Simulation summary

Ac2O3 [P-3m1, no. 164] / HSE / cell volume (Z = 1): 90.95 Å³ / volume per atom: 18.19 Å³
NbZr3Si2Ge2 [Pm, no. 6] / LAK / unit cell volume: 145.1 Å³ / number of formula units Z: 1 / volume per atom: 18.14 Å³
Ag4Cd2SnGeS8 [Pm, no. 6] / GGA-PBEsol / volume of the unit cell (16 atoms): 368.0 Å³
LaRhPdSi2 [I-4m2, no. 119] / r²SCAN / volume of the unit cell: 178.4 Å³ / number of formula units Z: 2 / volume per atom: 17.84 Å³
MgTl2CdF6 [P4/mmm, no. 123] / HSE / unit cell volume: 158.5 Å³ / number of formula units Z: 1 / volume per atom: 15.85 Å³
CdPd5Zn2 [P4/mmm, no. 123] / r²SCAN / unit cell volume (16 atoms): 241.2 Å³ / volume per atom: 15.08 Å³
ε-Hf3N2 / GGA-PBEsol / unit cell volume (hexagonal axes): 204.1 Å³ / number of atoms in the cell: 15
AuCu5Cl6 [P3m1, no. 156] / GGA-PBEsol / cell volume V (Z = 1): 233.4 Å³
AgAuNiSb [P3m1, no. 156] / HISS+SOC / cell volume V: 72.11 Å³ / number of atoms in the cell: 4
Mg2CuPAs [P3m1] / PET-OMAD-S (machine-learned potential) / unit cell volume (5 atoms): 90.44 Å³
NiBiSe [P213, no. 198] / PET-OMat-S (machine-learned potential) / volume of the conventional unit cell (Z = 4): 244.0 Å³ / volume per atom: 20.34 Å³
KCdIrH6 [F-43m, no. 216] / PET-MAD-S 1.6 (machine-learned potential) / unit-cell volume (Z = 4): 388.4 Å³
AuCuV2Te4 [P-6m2, no. 187] / GGA-PBE / conventional cell volume (Z = 1): 224.3 Å³ / volume per atom: 28.04 Å³
GeHfO3 [R3m] / GGA-PBEsol / unit-cell volume (hexagonal axes): 209.3 Å³ / number of formula units Z: 3
Nb2VAu [P4/mmm, no. 123] / r²SCAN / volume of the unit cell (Z = 1): 66.88 Å³
PbGeTeO6 [P312, no. 149] / HSE / volume of the unit cell (9 atoms): 123.7 Å³
Cs2AgCuO2 [C2/m, no. 12] / MACE-MPA-0 (machine-learned potential) / volume of the conventional unit cell (12 atoms): 347.2 Å³
MoPt [Pmma, no. 51] / MS-PBEl / unit cell volume: 59.70 Å³ / number of formula units Z: 2
CsHgScTe3 [Cmcm, no. 63] / r2SCAN+rVV10 / volume of the conventional unit cell: 834.7 Å³ / number of formula units Z: 4 / volume per atom: 34.78 Å³
Sn3GeO8 [Immm] / GGA-PBE / volume of the conventional unit cell (24 atoms): 283.3 Å³
AuZn5Ga4 [R-3m, no. 166] / GGA-PBEsol / unit cell volume (hexagonal axes, Z = 3): 475.2 Å³
Cs3SeO4F [P-43m, no. 215] / HSE / volume of the unit cell: 226.3 Å³ / number of atoms in the cell: 9
Co5PtPdNi3 [Amm2] / EAM (force field) / conventional cell volume: 234.9 Å³ / number of atoms in the cell: 20
Zn3N2 [R-3c] / GGA-PBEsol / unit cell volume (hexagonal axes): 334.0 Å³ / number of formula units Z: 6